## Sr2Pd2Pt (space group C2/c)
r²SCAN results
permittivity at 633 nm (ε1): 1.7
permittivity at 633 nm (ε2): 15

## YSc2Pt (space group Cmcm)
r²SCAN results
field gradient Vzz (Y): -8.47 ×10²¹ V/m²
field gradient's asymmetry (Y): 0.07
field gradient Vzz (Sc): 1.77 ×10²¹ V/m²
field gradient's asymmetry (Sc): 0.25
quadrupole coupling size (Sc): 9.42 MHz
highest NQR line (Sc): 2.01 MHz

## Fm-3m Pt(111) on P-3m1 Ba5Ta4O15(0001)
r2SCAN+rVV10 with HSE06 band edges results
remark: this method failed a lab check: a barrier's change between two metals on one substrate
electron barrier: 1.36 eV
hole barrier: 2.99 eV

## BiAg2GaS4 (space group I-4)
MACE-MPA-0 (machine-learned potential) results
volume: 25.6 Å³ per atom

## Sc5TaN6 (space group C2/m)
r²SCAN results
energy of formation: -2.08 eV per atom

## LiGaSnSe4 (space group I-4)
r2SCAN+rVV10 shifted to the HSE06 gap results
calculated onset above band gap: 0.02 eV
onset of direct absorption at 10 per μm: 3.06 eV
direct absorption at 589 nm: 0.00 per μm
efficiency of an ideal solar cell 0.5 μm thick by direct absorption: 9.6 %

## Sr2GdCu2RuO8 (space group P4/mmm)
r2SCAN+U results
quadrupole coupling size (Gd): 191 MHz
highest NQR line (Gd): 95.6 MHz
field gradient Vzz (Cu): -10.7 ×10²¹ V/m²
field gradient's asymmetry (Cu): 0.00
quadrupole coupling size (Cu): 57.0 MHz
highest NQR line (Cu): 28.5 MHz

## MgAg9Zn2 (space group P4/mmm)
r²SCAN results
colour CIELAB (L*): 93
colour CIELAB (a*): 1
colour CIELAB (b*): 13
colour CIELAB (C*): 13

## Sc6CBi2 (space group Fm-3m)
r²SCAN results
bulk modulus: 75 GPa

## Bi8S3 (space group R-3m)
r2SCAN+rVV10 results
density: 8.67 g/cm³
energy above competing phases: 37 meV/atom
cohesive energy: 2.86 eV/atom
states at Fermi level: 0.06 per eV per atom

## Sr2TiMoO6 (space group C2/m)
HSE06 results
calculated band gap: 0.53 eV

## I-42d ZnGeAs2(110) on F-43m TbNiSb(110)
r2SCAN+rVV10 with HSE06 band edges results
remark: 4f levels left out
valence offset (film less substrate): -0.160 eV
conduction offset (film less substrate): 0.414 eV

## InGeTe3 (space group R-3)
r2SCAN + spin-orbit coupling results
remark: The undoped crystal's own electrons and holes change the coefficient by 10 μV/K or more up to 10¹⁹ per cm³ at 900 K, and the second set's often at heavier doping and lower temperature too. Those values hang on the gap, and on giving electrons and holes the same relaxation time. r2SCAN usually makes a gap too narrow. HSE06 gives these bands a gap of 0.95 eV
undoped Seebeck coefficient (a, 600 K): -27 μV/K
undoped Seebeck coefficient (a, 900 K): -103 μV/K
undoped Seebeck coefficient (c, 600 K): -548 μV/K
undoped Seebeck coefficient (c, 900 K): -299 μV/K

## BaAgSi2 (space group Cmcm)
r²SCAN results
bulk modulus: 60 GPa

## Ba4AlSi3 (space group Pmm2), boron interstitial (B_i)
r²SCAN results
volume that one added B atom takes up: 25.4 Å³
change of the cell's net moment with one B atom added: 0.37 μB

## CsCuAlF6 (space group C2)
SevenNet-0 (machine-learned potential) results
energy of formation: -2.71 eV per atom

## Ba4MnTa3O12 (space group Im-3m)
HSE06 results
calculated band gap: 0.00 eV

## SRO (space group Cm)
r²SCAN results
mean electron mass: 10.00 electron masses

## ordered Hf0.5Zr0.5O2 (space group I41md)
r²SCAN results
remark: signs depend on the cell's orientation
ions' part of the Pockels coefficient (r13): -0.03 pm/V
ions' part of the Pockels coefficient (r51): 0.00 pm/V
ions' part of the Pockels coefficient (r33): 0.01 pm/V

## BaSnTeO6 (space group P312), at 600 K
r²SCAN results
frequency below which heat is carried in 100 nm grains (50%): 69 cm-1
frequency below which heat is carried in 100 nm grains (90%): 249 cm-1

## Er5Si4 (space group Pnma)
r²SCAN results
remark: metallic, and in good metals electrons carry most of the heat
Debye temperature: 287 K
minimum lattice thermal conductivity: 0.64 W/(m K)

## Ag2Nb4O11 (space group Cc)
r²SCAN results
shear modulus: 38 GPa
Young's modulus: 106 GPa

## Co3Ni3Pt (space group P63/m)
r2SCAN + spin-orbit coupling results
orbital moments (spins along c, Co): 0.071 μB
orbital moments (spins along c, Ni): 0.037 μB
orbital moments (spins along a, Ni): 0.043 μB

## Ti5W (space group P-1)
HSE06 results
lowest optical phonon at the zone centre (negative if imaginary): 115.0 cm⁻¹